Compound & Space group & Theory & Reflectance (450 nm) [%] & Reflectance (550 nm) [%] & Reflectance (633 nm) [%] & Reflectance (650 nm) [%] \\
\hline
Ba2PdAg3Sn4 & P-4m2 & DFT (r2SCAN) & 41 & 46 & 63 & 64 \\